Within PET-OMat, in a cluster expansion on structures that the potential relaxed and DFT didn't, NdNiRuAs$_{2}$ (P4/nmm) (pair: Ni Ru) (remark: or higher) is found to have a temperature of complete disorder from a cluster expansion fitted to a machine-learned potential of 4000 K.